Simulation summary

formula & symmetry & system & theory & remark & result \\
\hline
KPtO3 (potassium platinum oxide) & R-3 & - & r2SCAN & - & theoretical whole band gap of the insulating spin 2.26 eV \\
FrNiAlF6 (francium nickel aluminum fluoride) & Imma & - & r2SCAN+U & - & highest phonon frequency 698 cm-1; highest longitudinal phonon frequency at gamma 681 cm-1; mean phonon frequency 295 cm-1; Debye temperature of the mean phonon frequency 565 K; widest phonon gap 0 cm-1; zero point energy 54.8 meV/atom \\
Rh3In2Sb (rhodium indium antimonide) & Cmcm & - & r2SCAN & - & mean Bader basin volume (Rh) 19.6 Å³; mean Bader basin volume (In) 18.4 Å³; mean Bader basin volume (Sb) 19.1 Å³ \\
Pd2PtAu & R-3m & - & r2SCAN & - & electrons per atom (filled shells, Pd 4d) 9.3; band centre from the Fermi level (filled shells, Pd 4d) -2.39 eV; electrons per atom (filled shells, Pt 5d) 8.9; band centre from the Fermi level (filled shells, Pt 5d) -3.10 eV; electrons per atom (filled shells, Au 5d) 9.7; band centre from the Fermi level (filled shells, Au 5d) -4.17 eV \\
Sr2YAlTe5 (strontium yttrium aluminum telluride) & Cmc2_1 & - & r2SCAN+rVV10 & - & electron density of states mass 0.59 m_e; effective density of conduction states at 300 K 1.1e+19 per cm³; distance to the next conduction band 0.08 eV; hole mass 0.76 m_e; hole density of states mass 1.0 m_e; effective density of valence states at 300 K 2.7e+19 per cm³ \\
MnO(SO4) & C2/c & - & r2SCAN+U & - & hole mass (along c) 0.72 m_e; hole mass (along b) 31 m_e; hole mass (normal to the bc plane) 43 m_e \\
Al2Ir2NiFeTi2 & P-4m2 & - & r2SCAN & - & field gradient Vzz (Ti) 0.65 ×10²¹ V/m²; field gradient's asymmetry (Ti) 0.89; quadrupole coupling size (Ti) 3.89 MHz; highest NQR line (Ti) 0.763 MHz; field gradient Vzz (Fe) 0.93 ×10²¹ V/m²; field gradient's asymmetry (Fe) 0.00 \\
CaRu4B4 & P42/nmc & - & r2SCAN & - & mean Bader basin volume (Ca) 11.4 Å³; mean Bader basin volume (Ru) 14.9 Å³; mean Bader basin volume (B) 8.2 Å³ \\
SrPt3Al2 & P6/mmm & - & r2SCAN & - & interband ε2 (0.5 eV) 51; interband ε2 (0.75 eV) 69; interband ε2 (1 eV) 31; interband ε2 (1.25 eV) 22; interband ε2 (1.5 eV) 18; interband ε2 (2 eV) 10 \\
GaAgTeS & Cc & - & r2SCAN & signs depend on the cell's orientation & second-harmonic coefficient (d32) 63.0 pm/V; second-harmonic coefficient (d31) -58.2 pm/V; second-harmonic coefficient (d13) -37.1 pm/V; second-harmonic coefficient (d12) -15.8 pm/V; second-harmonic coefficient (d11) -11.3 pm/V; second-harmonic coefficient (d33) 5.81 pm/V \\
Au-In-Bi compound Au2In2Bi & Cmc2_1 & (100) facet, 8.6 Å film & N12 & - & density of states within about 0.2 eV of the Fermi level 0.415 states/eV per atom \\
TaCu3Te2S2 & Cmm2 & - & r2SCAN & - & powder d 15.8 pm/V; largest d with pump and harmonic polarised alike 23.6 pm/V; Miller ratio 0.066 pm/V \\